CsAgNpS3 [Cmcm]
functional: r2SCAN+rVV10 shifted to the HSE06 gap
calculated onset above band gap: 0.06 eV
onset of direct absorption at 10 per μm: 2.41 eV
direct absorption at 589 nm: 1.8 per μm
efficiency of an ideal solar cell 0.5 μm thick by direct absorption: 20.4 %

HfNbC2 [P4/mmm]
functional: DFT (LDA)
volume: 11 Å³ per atom